Computed values

ordered MoS0.5Se1.25Te0.25 (space group P3m1), point defect Mo_{Se}^{0} (site 3 of 5), 36-atom simulation cell, with respect to the elemental phases by LDA (remark: doubtful: it includes the strain energy of another functional's geometry) => E_f 4.83 eV
CaB2O4 (space group Cccm) by r²SCAN+D3(BJ) (remark: without LO-TO splitting) => highest optical phonon frequency at Γ 1254 cm^-1
cubic BaZrO3, using the r²SCAN-relaxed structure by HSE => calculated E_gap 4.68 eV; vs lab value: band gap = 5.33 eV (cubic perovskite)
Y2CoRhO6 (space group P2_1/c) by r²SCAN+U => electric field gradient Vzz at Rh -2.91 ×10²¹ V/m², EFG asymmetry parameter η at the Rh site 0.76
ordered Mg0.5Cd0.25Zn0.25O (space group I-42m) by AM05 => lowest optical phonon frequency at Γ (imaginary shown as negative) 124.9 cm^-1
Cu6OF11 (space group P1) by r²SCAN => effective density of states at the valence band edge at 300 K 3.3e+20 per cm³, VB1–VB2 splitting in the spin channel of the VBM 0.07 eV, energy offset to the valence-band maximum of the other spin channel 0.09 eV
Sc3PtAuIn3 (space group P-6) by r²SCAN => formation energy from the elements -0.84 eV/atom
Ba2SrIn (space group P4mm) by PET-OMAD-S (machine-learned potential) => elastic stiffness constant C44 10.85 GPa, Poisson's ratio (Voigt–Reuss–Hill average) 0.222, polycrystalline longitudinal sound velocity 2.347 km/s, transverse elastic wave velocity in the polycrystal 1.402 km/s, Debye temperature ΘD from the average sound velocity 129.3 K
CaPtAs2 (space group P2/m) by r²SCAN => Ca 3d contribution to N(EF) in states per eV per Ca atom 0.075, Pt 5d contribution to N(EF) in states per eV per Pt atom 0.047, As 4s contribution to N(EF) in states per eV per As atom 0.014, As 4p contribution to N(EF) in states per eV per As atom 0.092
NaPbF5 (space group C2/c) by r²SCAN shifted to the HSE06 gap => long-wavelength index of refraction 1.47, electronic contribution to the dielectric constant 2.15, n at 589 nm 1.48, long-wavelength birefringence 0.064, birefringence value (Δn) at λ = 589 nm 0.069, Abbe number 41
Ti5Te4(100) [I4/m] on Ba2TiO4(10-1) [P2_1/c] by r²SCAN+rVV10 (remark: this method failed a lab check: work of separation) => work of separation W_sep 0.94 J m-2
NH4NaPO3F·H2O (space group Pc), hole carriers by r²SCAN + SOC (remark: The holes are so heavy that they may hop rather than move in bands, which the calculation assumes) => thermopower S with 1e+18 carriers/cm³ at 900 K 823 μV K⁻¹, thermopower S with 1e+19 carriers/cm³ at 900 K 625 μV K⁻¹, thermopower S with 1e+20 carriers/cm³ at 900 K 426 μV K⁻¹, thermopower S with 1e+21 carriers/cm³ at 900 K 223 μV K⁻¹